ZnIrScY [F-43m, No. 216] by LAK -> cell volume 319.5 Å³, number of formula units Z 4
MnCdSe2 [I-42d, No. 122] by DFT (PBE) -> cell volume (16 atoms) 433.4 Å³
CdPt4KB2 [I-42m, No. 121] by r2SCAN meta-GGA -> cell volume 319.0 Å³, number of formula units Z 2
TmNiGe2 [Cmcm] by r2SCAN meta-GGA -> cell volume (16 atoms) 273.6 Å³
A15 SnMo3 by PET-OMat-S (machine-learned potential) -> cell volume 133.2 Å³, number of atoms in the cell 8, volume per atom 16.65 Å³
AlCs2H5 [P4/mmm, No. 123] by DFT-LDA -> cell volume (8 atoms) 142.9 Å³
SnInRh [F-43m, No. 216] by r2SCAN meta-GGA -> cell volume (12 atoms) 252.1 Å³
NiCoP [Pnma, No. 62] by r2SCAN meta-GGA -> cell volume 126.7 Å³, number of formula units Z 4
PtIn5 [P21/m] by DFT (PBEsol) -> cell volume (12 atoms) 276.1 Å³
hafnium germanate [R-3m, No. 166] by SevenNet-l3i5 (machine-learned potential) -> cell volume (hexagonal axes) 183.7 Å³, number of atoms in the cell 18
AgTeF6 [Fm-3m, No. 225] by HISS -> cell volume (Z = 4) 662.4 Å³
barium lead oxide [Imma, No. 74] by r2SCAN meta-GGA -> cell volume (20 atoms) 315.8 Å³
SiSn [F-43m] by GFN1-xTB (tight binding) -> cell volume 219.8 Å³, number of formula units Z 4
zinc-blende GaN [F-43m] by SevenNet-l3i5 (machine-learned potential) -> cell volume (8 atoms) 94.10 Å³, volume per atom 11.76 Å³
WCo2Si2 [Fmmm, No. 69] by DFT-LDA -> cell volume (20 atoms) 237.3 Å³
calcium gadolinium oxoborate [Cm, No. 8] by DFT (PBE) -> cell volume (Z = 2) 461.9 Å³, volume per atom 12.83 Å³
W2S5O [I4/mmm, No. 139] by PET-OMAD-S (machine-learned potential) -> cell volume 362.3 Å³, number of formula units Z 2
Sr2SBr2 [R-3m, No. 166] by r2SCAN+rVV10 -> cell volume (hexagonal axes, Z = 3) 486.4 Å³
Hg4Cd4S7Se [Pm, No. 6] by Stillinger-Weber (force field) -> cell volume 405.4 Å³, number of formula units Z 1
Cu3InO2 [Pmma, No. 51] by DFT (PBE) -> cell volume (12 atoms) 194.9 Å³
Al2TeSe [R3m, No. 160] by DFT-LDA -> cell volume (hexagonal axes, 12 atoms) 322.8 Å³, volume per atom 26.90 Å³
Ag8HoLa7O16 [P-1, No. 2] by r2SCANh -> cell volume 606.4 Å³, number of formula units Z 1, volume per atom 18.95 Å³
Ni4TiHf2Ge4 [Immm, No. 71] by r2SCAN meta-GGA -> cell volume (22 atoms) 316.7 Å³, volume per atom 14.40 Å³
GaInPd [Pnma, No. 62] by r2SCAN meta-GGA -> cell volume (12 atoms) 214.0 Å³